At the PET-OMat-S (machine-learned potential) level, Ni3Co6NbTi2 (space group R3m) (+1% biaxial strain in the (11-20) plane, other dimensions held) shows an E_strained − E_unstrained of 3.237 meV/atom and an avg. in-plane stress (+ = tension) of 4.290 GPa. According to r2SCAN meta-GGA, alpha-B (space group R-3m) (+2.25% uniaxial strain along [11-20], other dimensions held) has an E_strained − E_unstrained of 4.868 meV/atom and a longitudinal stress in uniaxial tension (+) or compression (−) of 9.170 GPa. According to rigid-ion Morse (force field), ordered Mg0.75Zn0.25O (space group P3m1) (+2% uniaxial strain along [0001], other dimensions held) has an E_strained − E_unstrained of 2.722 meV/atom and a longitudinal stress in uniaxial tension (+) or compression (−) of 3.655 GPa. At the DFT-LDA level, Pb2Cu2ScCa (space group P-3m1) (+1.5% biaxial strain in the (0001) plane) (remark: doubtful) shows an E_strained − E_unstrained of 3.796 meV/atom. According to DFT (PBEsol), Cs3AuGe4 (space group Pmmn) (+2.4% biaxial strain in the (001) plane, other dimensions held) has an E_strained − E_unstrained of 3.754 meV/atom and an avg. in-plane stress (+ = tension) of 0.766 GPa. At the r2SCAN meta-GGA level, chalcopyrite MgSiAs2 (-2% biaxial strain in the (110) plane) shows an E_strained − E_unstrained of 6.485 meV/atom and an avg. in-plane stress (+ = tension) of -2.183 GPa. At the DFT-LDA level, stannite ZnCu2GeSe4 (+2% biaxial strain in the (100) plane, other dimensions held) shows an E_strained − E_unstrained of 8.103 meV/atom and an avg. in-plane stress (+ = tension) of 2.972 GPa. At the r2SCAN meta-GGA level, Ga3InP3Sb (space group R3m) (+0.5% biaxial strain in the (0001) plane) shows an E_strained − E_unstrained of 0.564 meV/atom and an avg. in-plane stress (+ = tension) of 0.758 GPa. According to SevenNet-l3i5 (machine-learned potential), Hf2MnRh (space group P4/mmm) (+1.6% uniaxial strain along [110]) has an E_strained − E_unstrained of 0.646 meV/atom and a longitudinal stress in uniaxial tension (+) or compression (−) of 0.763 GPa. According to r2SCAN meta-GGA, BaB2PbO6 (space group R-3) (+3% biaxial strain in the (10-10) plane, other dimensions held) has an E_strained − E_unstrained of 15.07 meV/atom and an avg. in-plane stress (+ = tension) of 5.434 GPa. According to PET-OMat-S (machine-learned potential), Fe3As2O8 (space group P-1) (-1% biaxial strain in the (001) plane) has an E_strained − E_unstrained of 1.153 meV/atom and an avg. in-plane stress (+ = tension) of -1.267 GPa. At the r2SCAN+D3(BJ) level, ordered Si0.5Ge0.5Cl2 (space group Pmn21) (+3% biaxial strain in the (100) plane) shows an E_strained − E_unstrained of 2.342 meV/atom and an avg. in-plane stress (+ = tension) of 0.405 GPa. According to PET-OMat-S (machine-learned potential), YSH (space group P63/mmc) (+1% biaxial strain in the (11-20) plane) has an E_strained − E_unstrained of 2.063 meV/atom and an avg. in-plane stress (+ = tension) of 1.964 GPa. According to MACE-MPA-0 (machine-learned potential), AlKSe2 (space group I4/mcm) (+2.4% biaxial strain in the (001) plane, other dimensions held) has an E_strained − E_unstrained of 4.729 meV/atom and an avg. in-plane stress (+ = tension) of 1.075 GPa. At the PET-OMAD-S+D3(BJ) (machine-learned potential) level, Hf2GeN4 (space group I-42d) (-2.4% uniaxial strain along [001]) shows an E_strained − E_unstrained of 6.286 meV/atom and a longitudinal stress in uniaxial tension (+) or compression (−) of -6.996 GPa. According to CHGNet 0.3.0 (machine-learned potential), Na2GeN2 (space group I4/mmm) (-0.75% biaxial strain in the (100) plane) has an E_strained − E_unstrained of 0.511 meV/atom and an avg. in-plane stress (+ = tension) of -0.752 GPa. At the r2SCAN+D3(BJ) level, In4Se5S (space group Cm) (+2.4% uniaxial strain along [010], other dimensions held) shows an E_strained − E_unstrained of 4.400 meV/atom and a longitudinal stress in uniaxial tension (+) or compression (−) of 2.223 GPa. According to PET-MAD-S 1.6 (machine-learned potential), Cd2Zn3O5 (space group Cm) (+2.4% uniaxial strain along [100]) has an E_strained − E_unstrained of 2.929 meV/atom and a longitudinal stress in uniaxial tension (+) or compression (−) of 2.890 GPa. According to HSE06 hybrid DFT, NbAs (space group I41md) (+2.4% biaxial strain in the (100) plane, other dimensions held) has an E_strained − E_unstrained of 24.01 meV/atom and an avg. in-plane stress (+ = tension) of 8.633 GPa. At the MACE-MPA-0 (machine-learned potential) level, Sr6ZrO8 (space group Fm-3m) (+1.5% uniaxial strain along [111]) shows an E_strained − E_unstrained of 1.599 meV/atom and a longitudinal stress in uniaxial tension (+) or compression (−) of 1.922 GPa. According to r2SCAN meta-GGA, scheelite-type VLuO4 (space group I41/a) (-2.4% biaxial strain in the (110) plane) has an E_strained − E_unstrained of 9.699 meV/atom and an avg. in-plane stress (+ = tension) of -5.570 GPa. At the MACE-MPA-0 (machine-learned potential) level, AlInO2 (space group I4mm) (+1% uniaxial strain along [110]) shows an E_strained − E_unstrained of 1.062 meV/atom and a longitudinal stress in uniaxial tension (+) or compression (−) of 2.173 GPa. According to DFT (PBEsol), B-type Sc2O3 (+0.75% uniaxial strain along [001]) has an E_strained − E_unstrained of 0.589 meV/atom and a longitudinal stress in uniaxial tension (+) or compression (−) of 2.286 GPa. According to SevenNet-0 (machine-learned potential), Zn2Mg2SSe3 (space group P3m1) (+2% uniaxial strain along [11-20]) has an E_strained − E_unstrained of 1.572 meV/atom and a longitudinal stress in uniaxial tension (+) or compression (−) of 1.024 GPa.